r²SCAN run on YPd2Au3 in No. 44 finished: bulk modulus = 140 GPa
r²SCAN run on Zr3Pd4Bi2Sb2 in No. 121 finished: bulk modulus = 106 GPa
r²SCAN run on CaSc2Ga4 in No. 71 finished: bulk modulus = 64 GPa
r²SCAN run on HfPtAl2 in No. 63 finished: bulk modulus = 155 GPa
r²SCAN run on HfRh6Al5 in Cmmm finished: bulk modulus = 208 GPa
r²SCAN run on SrCa2Pd2Pt7 in No. 166 finished: bulk modulus = 153 GPa
r²SCAN run on NaLaRuH6 in No. 216 finished: bulk modulus = 62 GPa
r2SCAN+U run on LaCoF7 in No. 14 finished: bulk modulus = 43 GPa
r²SCAN run on Ti3SnO8 in P2 finished: bulk modulus = 217 GPa
r²SCAN run on NiAl3 in No. 63 finished: bulk modulus = 120 GPa
r²SCAN run on IrSnGe3 in No. 152 finished: bulk modulus = 111 GPa
r2SCAN+rVV10 run on SrCuSb in P63/mmc finished: bulk modulus = 56 GPa
r²SCAN run on Y2Ag3Zn in No. 25 finished: bulk modulus = 72 GPa
r²SCAN run on Na3LiP2O7 in C2221 finished: bulk modulus = 54 GPa
GGA-PBEsol run on chalcopyrite ZnGeN2 finished: bulk modulus = 183 GPa
r2SCAN+rVV10 run on Ba8PdBi5 in No. 82 finished: bulk modulus = 27 GPa